DFT (r2SCAN) run on scheelite-type HfO4Si(110), terminated by 2 O, with HfSi beneath finished: E_surf = 1.62 J/m²
DFT (r2SCAN) run on OsNb8Mo3O32 in P1, (010) surface (remark: may be polar) finished: E_surf = 0.56 J/m²
DFT (r2SCAN) run on cubic Bi2Pt(111) finished: E_surf = 0.71 J/m²
DFT (r2SCAN) run on CuEu(101) in Pnma, orthorhombic, Eu-terminated, with Eu and Cu beneath finished: E_surf = 0.72 J/m²
DFT (r2SCAN) run on AgGa2NaO4(01-13) in P-3m1, trigonal finished: E_surf = 0.96 J/m²
DFT (r2SCAN) run on Sr2ZnN2 in I4/mmm, (110) surface, ending in Sr2ZnN2 over Sr2ZnN2 finished: E_surf = 0.59 J/m²
DFT (r2SCAN) run on AlBaNaO6W(211) in P4_2/mmc, tetragonal finished: E_surf = 1.10 J/m²
r2SCAN+rVV10 run on In2Te2S in Imm2, (130) surface finished: E_surf = 0.41 J/m²
DFT (r2SCAN) run on AlFe2NiPt2(10-1) in P2/m, monoclinic finished: E_surf = 1.95 J/m²
r2SCAN+rVV10 run on Mg3Nb6O11(0001) in P-3m1, trigonal (remark: may be polar) finished: E_surf = 1.83 J/m²
DFT (r2SCAN) run on GaLuO4Zn(001) in P2/m, monoclinic finished: E_surf = 0.65 J/m²
r2SCAN+rVV10 run on Ca2GeSe3(10-11) in P-3m1, trigonal finished: E_surf = 0.51 J/m²
DFT (r2SCAN) run on Tl2MgNiGaAl9F36 in P-1, (100) surface finished: E_surf = 0.77 J/m²
r2SCAN+U run on BeGeN2(210) in Pna2_1, orthorhombic (remark: may be polar) finished: E_surf = 2.33 J/m²
DFT (r2SCAN) run on Mg2Sn5(100) in P4/mbm, tetragonal, d_slab = 15.6 Å (remark: doubtful: it includes the strain energy of another functional's geometry) finished: E_surf = 0.46 J/m²
DFT (r2SCAN) run on Al14O33Sr12(100) in I-4, tetragonal finished: E_surf = 0.99 J/m²
DFT (r2SCAN) run on Sb2SnZn(102) in I-42d, tetragonal finished: E_surf = 0.56 J/m²
r2SCAN+rVV10 run on BaBiGdO6Sr(110) in P2_1, monoclinic finished: E_surf = 1.20 J/m²
SevenNet-l3i5 (machine-learned potential) run on MnNi5 in Cmmm, (010) surface, 15.7 Å film finished: E_surf = 2.01 J/m²
DFT (r2SCAN) run on In2LaNi2(211) in P4/nmm, tetragonal, spin-restricted finished: E_surf = 1.12 J/m²
DFT (r2SCAN) run on orthorhombic CuO2Sr(010), O-terminated, with Sr beneath finished: E_surf = 0.72 J/m²
MACE-MPA-0 (machine-learned potential) run on As2Au2BaCa(11-20) in P-3m1, trigonal, d_slab = 11.1 Å finished: E_surf = 0.68 J/m²
DFT (r2SCAN) run on Cu8In(2-1-12) in P-31m, trigonal finished: E_surf = 1.36 J/m²
DFT (r2SCAN) run on B3BeTa4(104) in Pmm2, orthorhombic finished: E_surf = 3.78 J/m²